Calculated properties

YLuV2Se8 (I-4, no. 82), ε_biax = +0.75% in the (001) plane / TM / cell volume per atom 24 Å³/atom
LiHf2N3 (P-3m1, no. 164) / r²SCAN / cell volume per atom 11 Å³/atom
Na2InBS4 (I-4, no. 82) / HSE / cell volume per atom 22 Å³/atom
Zr3Sn2 (P4/mbm, no. 127) / r²SCAN / cell volume per atom 23 Å³/atom
Hg3UTe2Cl6 (P21/c) / r2SCAN+rVV10 / cell volume per atom 30 Å³/atom
ordered W0.5Mo0.5SeS (P3m1, no. 156) / r2SCAN+rVV10 / cell volume per atom 19 Å³/atom
AlPbO3 (P-31m, no. 162) / r²SCAN / cell volume per atom 15 Å³/atom
Hf2NiAl3 (R-3m, no. 166) / DFT-LDA / cell volume per atom 16 Å³/atom
Ba2Mg12Pt7 (P-6, no. 174) / r²SCAN / cell volume per atom 21 Å³/atom
PbSn4Se5 (C2/m) / MACE-MPA-0 (machine-learned potential) / cell volume per atom 28 Å³/atom
Nd2InTl (P4/mmm, no. 123) / PET-OMat-S (machine-learned potential) / cell volume per atom 29 Å³/atom
iridium dinitride (P21/c, no. 14) / r2SCANh / cell volume per atom 9 Å³/atom
Zr18O4N17 (C2/m) / r²SCAN / cell volume per atom 12 Å³/atom
MnCu4Zn7 (P-1, no. 2) / r²SCAN / cell volume per atom 13 Å³/atom
LuO2 (Immm, no. 71) / GGA-PBEsol / cell volume per atom 13 Å³/atom
LaYCo (Immm), +0.8% uniaxial strain along [100] / GGA-PBEsol / cell volume per atom 25 Å³/atom
ZrPdPtGe2 (I-4m2, no. 119) / PET-OMAD-S (machine-learned potential) / cell volume per atom 17 Å³/atom
Ti2W (I4/mmm, no. 139), ε_biax = -1.5% in the (001) plane / HISS / cell volume per atom 17 Å³/atom
KCoSe2 (R3m, no. 160) / BLYP / cell volume per atom 23 Å³/atom
Y5Rh4Si10 (P4/mbm, no. 127) / r²SCAN / cell volume per atom 18 Å³/atom
Fe2Ga2Te5 (Pmn21, no. 31) / r2SCAN+rVV10 / cell volume per atom 28 Å³/atom
AgIrCu2Al2 (Fmm2) / r²SCAN / cell volume per atom 15 Å³/atom
AgAuCuSbSe4 (P222, no. 16) / PBEsol+D3(BJ) / cell volume per atom 21 Å³/atom
Rb3Tl3CoF8 (R-3m, no. 166) / r2SCAN+U / cell volume per atom 22 Å³/atom
BaGdO3 (R-3c, no. 167) / HSE / cell volume per atom 17 Å³/atom
Li7TaO6 (R3), -0.75% biaxial strain in the (11-20) plane / SevenNet-0 (machine-learned potential) / cell volume per atom 9 Å³/atom
Li2ZnGeTe4 (I-4) / SCAN+rVV10 / cell volume per atom 29 Å³/atom
Mo3S2Te4 (P3m1, no. 156) / vdW-DF-cx / cell volume per atom 23 Å³/atom
Y3Te2S (C2/m, no. 12) / r2SCAN+rVV10 / cell volume per atom 26 Å³/atom
HfSnO4 (P-4m2, no. 115), at a pressure of 3 GPa / MS2 / cell volume per atom 11 Å³/atom
Na3NbF7 (Cm, no. 8) / r²SCAN / cell volume per atom 13 Å³/atom
trirutile copper(II) tantalate, -4.5% uniaxial strain parallel to [110] / GGA-PBEsol (remark: doubtful: the cell isn't fully relaxed) / cell volume per atom 11 Å³/atom